DFT results

1. HgSnSe (P3m1), electrons: r2SCAN with spin–orbit coupling (remark: The undoped crystal's own electrons and holes change the coefficient by 10 μV/K or more up to 10²⁰ per cm³ at 300 K, up to 10²¹ at 600 K and up to 10²¹ at 900 K, and the second set's often at heavier doping and lower temperature too. Those values hang on the overlap, and on giving electrons and holes the same relaxation time. r2SCAN can close a real gap. HSE06 gives these bands no gap) highest power factor over relaxation time (300 K) 11 ×10¹⁰ W/(m K² s), highest power factor over relaxation time (600 K) 39 ×10¹⁰ W/(m K² s), highest power factor over relaxation time (900 K) 68 ×10¹⁰ W/(m K² s)
2. Sr2PtO3 (strontium platinum oxide) (#71), n-type carriers: r2SCAN with spin–orbit coupling (remark: The undoped crystal's own electrons and holes change the coefficient by 10 μV/K or more up to 10¹⁸ per cm³ at 600 K and up to 10¹⁹ at 900 K, and the second set's often at heavier doping and lower temperature too. Those values hang on the gap, and on giving electrons and holes the same relaxation time. r2SCAN usually makes a gap too narrow. HSE06 gives these bands a gap of 1.98 eV) highest power factor over relaxation time (300 K) 37 ×10¹⁰ W/(m K² s), highest power factor over relaxation time (600 K) 67 ×10¹⁰ W/(m K² s), highest power factor over relaxation time (900 K) 93 ×10¹⁰ W/(m K² s)
3. Ruddlesden–Popper SnCs2I2Cl2, n-type carriers: HSE06 with spin–orbit coupling highest power factor over relaxation time (with a coefficient of at least 100 microvolt per K, 600 K) 12 ×10¹⁰ W/(m K² s), highest power factor over relaxation time (with a coefficient of at least 100 microvolt per K, 900 K) 30 ×10¹⁰ W/(m K² s)
4. Ca2LaTaN4 (calcium lanthanum tantalum nitride) (#31), n-type carriers: HSE06 with spin–orbit coupling highest power factor over relaxation time (300 K) 5.4 ×10¹⁰ W/(m K² s), highest power factor over relaxation time (600 K) 16 ×10¹⁰ W/(m K² s), highest power factor over relaxation time (900 K) 32 ×10¹⁰ W/(m K² s)
5. zincblende indium(III) arsenide (#216), p-type carriers: r2SCAN with spin–orbit coupling (remark: The undoped crystal's own electrons and holes change the coefficient by 10 μV/K or more up to 10¹⁹ per cm³ at 300 K, up to 10¹⁹ at 600 K and up to 10²⁰ at 900 K, and the second set's often at heavier doping and lower temperature too. Those values, of which some even have their sign reversed, hang on the gap, and on giving electrons and holes the same relaxation time. r2SCAN usually makes a gap too narrow. HSE06 gives these bands a gap of 0.32 eV) highest power factor over relaxation time (300 K) 8.1 ×10¹⁰ W/(m K² s), highest power factor over relaxation time (600 K) 29 ×10¹⁰ W/(m K² s), highest power factor over relaxation time (900 K) 59 ×10¹⁰ W/(m K² s)
6. Cd3BeTe4 (P-43m), electrons: r2SCAN with spin–orbit coupling highest power factor over relaxation time (with a coefficient of at least 100 microvolt per K, 600 K) 3.8 ×10¹⁰ W/(m K² s)
7. half-Heusler IrNbGe, p-type carriers: r2SCAN with spin–orbit coupling (remark: The undoped crystal's own electrons and holes change the coefficient by 10 μV/K or more up to 10¹⁹ per cm³ at 900 K, and the second set's often at heavier doping and lower temperature too. Those values hang on the gap, and on giving electrons and holes the same relaxation time. HSE06 gives these bands a gap of 1.27 eV) highest power factor over relaxation time (300 K) 34 ×10¹⁰ W/(m K² s), highest power factor over relaxation time (600 K) 99 ×10¹⁰ W/(m K² s), highest power factor over relaxation time (900 K) 160 ×10¹⁰ W/(m K² s)
8. anti-K2NiF4-type K4OBr2, n-type carriers: r2SCAN with spin–orbit coupling highest power factor over relaxation time (300 K) 2.7 ×10¹⁰ W/(m K² s), highest power factor over relaxation time (600 K) 7.3 ×10¹⁰ W/(m K² s), highest power factor over relaxation time (900 K) 13 ×10¹⁰ W/(m K² s)
9. SrSb2O4 (C2/m), holes: HSE06 with spin–orbit coupling highest power factor over relaxation time (300 K) 7.3 ×10¹⁰ W/(m K² s), highest power factor over relaxation time (600 K) 19 ×10¹⁰ W/(m K² s), highest power factor over relaxation time (900 K) 32 ×10¹⁰ W/(m K² s)
10. NaCdAs (sodium cadmium arsenide) (#62), n-type carriers: HSE06 with spin–orbit coupling highest power factor over relaxation time (300 K) 0.54 ×10¹⁰ W/(m K² s), highest power factor over relaxation time (600 K) 1.7 ×10¹⁰ W/(m K² s), highest power factor over relaxation time (900 K) 4.1 ×10¹⁰ W/(m K² s)
11. Zn3BeS4 (zinc beryllium sulfide) (#160), n-type carriers: HSE06 with spin–orbit coupling highest power factor over relaxation time (300 K) 7.4 ×10¹⁰ W/(m K² s), highest power factor over relaxation time (600 K) 24 ×10¹⁰ W/(m K² s)
12. Ca4Sb2S (#122), p-type carriers: HSE06 with spin–orbit coupling highest power factor over relaxation time (300 K) 3.4 ×10¹⁰ W/(m K² s), highest power factor over relaxation time (600 K) 11 ×10¹⁰ W/(m K² s), highest power factor over relaxation time (900 K) 17 ×10¹⁰ W/(m K² s)
13. Ga2SiSe (#122), n-type carriers: HSE06 with spin–orbit coupling highest power factor over relaxation time (300 K) 17 ×10¹⁰ W/(m K² s), highest power factor over relaxation time (600 K) 61 ×10¹⁰ W/(m K² s), highest power factor over relaxation time (900 K) 120 ×10¹⁰ W/(m K² s)
14. PbCN2 (Pnma), electrons: r2SCAN with spin–orbit coupling highest power factor over relaxation time (300 K) 7.1 ×10¹⁰ W/(m K² s), highest power factor over relaxation time (600 K) 17 ×10¹⁰ W/(m K² s), highest power factor over relaxation time (900 K) 27 ×10¹⁰ W/(m K² s)
15. chalcopyrite beryllium silicon nitride (#122), p-type carriers: r2SCAN with spin–orbit coupling highest power factor over relaxation time (300 K) 44 ×10¹⁰ W/(m K² s), highest power factor over relaxation time (600 K) 97 ×10¹⁰ W/(m K² s), highest power factor over relaxation time (900 K) 130 ×10¹⁰ W/(m K² s)
16. Ca3Ti2O7 (Cmc21), electrons: r2SCAN with spin–orbit coupling highest power factor over relaxation time (300 K) 11 ×10¹⁰ W/(m K² s), highest power factor over relaxation time (600 K) 22 ×10¹⁰ W/(m K² s), highest power factor over relaxation time (900 K) 32 ×10¹⁰ W/(m K² s)
17. InPSe3S (#1), p-type carriers: HSE06 with spin–orbit coupling highest power factor over relaxation time (300 K) 14 ×10¹⁰ W/(m K² s), highest power factor over relaxation time (600 K) 30 ×10¹⁰ W/(m K² s), highest power factor over relaxation time (900 K) 38 ×10¹⁰ W/(m K² s)
18. Ca2NI (#194), p-type carriers: HSE06 with spin–orbit coupling highest power factor over relaxation time (900 K) 24 ×10¹⁰ W/(m K² s)
19. neodymium oxide bromide (NdOBr) (#129), p-type carriers: r2SCAN with spin–orbit coupling highest power factor over relaxation time (300 K) 10 ×10¹⁰ W/(m K² s), highest power factor over relaxation time (600 K) 23 ×10¹⁰ W/(m K² s), highest power factor over relaxation time (900 K) 34 ×10¹⁰ W/(m K² s)
20. Ba5Bi2O2 (barium bismuth oxide) (#12), n-type carriers: HSE06 with spin–orbit coupling highest power factor over relaxation time (300 K) 6.3 ×10¹⁰ W/(m K² s), highest power factor over relaxation time (600 K) 19 ×10¹⁰ W/(m K² s), highest power factor over relaxation time (900 K) 32 ×10¹⁰ W/(m K² s)
21. Ag2CO3 (P21/m), electrons: r2SCAN with spin–orbit coupling (remark: The undoped crystal's own electrons and holes change the coefficient by 10 μV/K or more up to 10¹⁹ per cm³ at 900 K, and the second set's often at heavier doping and lower temperature too. Those values hang on the gap, and on giving electrons and holes the same relaxation time. r2SCAN usually makes a gap too narrow. HSE06 gives these bands a gap of 1.87 eV) highest power factor over relaxation time (600 K) 13 ×10¹⁰ W/(m K² s), highest power factor over relaxation time (900 K) 24 ×10¹⁰ W/(m K² s)
22. Nd4Cu2O7 (C2/m), electrons: r2SCAN with spin–orbit coupling highest power factor over relaxation time (300 K) 5.4 ×10¹⁰ W/(m K² s), highest power factor over relaxation time (600 K) 14 ×10¹⁰ W/(m K² s), highest power factor over relaxation time (900 K) 25 ×10¹⁰ W/(m K² s)
23. ReO3-type tungstic oxide, n-type carriers: HSE06 with spin–orbit coupling highest power factor over relaxation time (with a coefficient of at least 100 microvolt per K, 300 K) 13 ×10¹⁰ W/(m K² s)
24. Rh6Sn5B2 (P-62m), electrons: r2SCAN with spin–orbit coupling (remark: The undoped crystal's own electrons and holes change the coefficient by 10 μV/K or more up to 10²¹ per cm³ at 300 K, up to 10²¹ at 600 K and up to 10²¹ at 900 K, and the second set's often at heavier doping and lower temperature too. Those values, of which some even have their sign reversed, hang on the overlap, and on giving electrons and holes the same relaxation time. r2SCAN can close a real gap. HSE06 gives these bands no gap) highest power factor over relaxation time (300 K) 0.23 ×10¹⁰ W/(m K² s), highest power factor over relaxation time (600 K) 0.25 ×10¹⁰ W/(m K² s), highest power factor over relaxation time (900 K) 0.48 ×10¹⁰ W/(m K² s)